Calculated properties

DFT-PBEsol predicts that TiSi3O8 (P-4m2, tetragonal) has a unit-cell volume of 225.4 Å³ and a number of formula units Z of 1.
DFT-PBEsol predicts that ScGaAlN3 (Imm2, orthorhombic) has a conventional cell volume (12 atoms) of 116.5 Å³ and a volume per atom of 9.704 Å³.
PBE+D3(BJ) gives Bi4Sb2Se3Te6 (Cm, monoclinic) a volume of the conventional unit cell of 934.0 Å³ and a number of atoms in the cell of 30.
DFT-HSE06 predicts that Mg2AgInSe4 (I-42m) has a cell volume V (16 atoms) of 435.3 Å³ and a volume per atom of 27.20 Å³.